Simulation summary

At the r2SCAN+rVV10 level, NH4InCl4 in I41/a, tetragonal shows a ratio of bulk to shear moduli (K/G) of 2.76, a longitudinal elastic wave velocity (v_l) of 3.14 km/s, a speed of sound (transverse waves) of 1.55 km/s, a mean sound velocity v_m of 1.74 km/s, a T_D of 197 K and a minimum phonon thermal conductivity of 0.50 W/(m K).
At the r2SCAN meta-GGA level, CuGaAl2O5 in P21/m, monoclinic shows a crystallographic density D_x of 4.94 g cm⁻³, an energy above the lowest-energy combination of other phases of 28 meV/atom and a cohesive energy per atom of 5.61 eV atom⁻¹.
According to HSE06 with spin–orbit coupling, TaS3 in P21/m, monoclinic has an intrinsic electrical conductivity in the most conductive direction divided by the relaxation time at 300 K of 0.00034 ×10¹⁸ per Ω m s, an intrinsic electrical conductivity in the most conductive direction divided by the relaxation time at 600 K of 0.10 ×10¹⁸ per Ω m s, an intrinsic electrical conductivity in the most conductive direction divided by the relaxation time at 900 K of 0.87 ×10¹⁸ per Ω m s, an electrical conductivity divided by relaxation time (undoped, second-best conducting axis, 300 K) of 0.00023 ×10¹⁸ per Ω m s, an electrical conductivity divided by relaxation time (undoped, second-best conducting axis, 600 K) of 0.070 ×10¹⁸ per Ω m s and an electrical conductivity divided by relaxation time (undoped, second-best conducting axis, 900 K) of 0.54 ×10¹⁸ per Ω m s.
According to r2SCAN meta-GGA, LiCuMgSnS4 in Pc, monoclinic has an E_form of -0.97 eV atom⁻¹.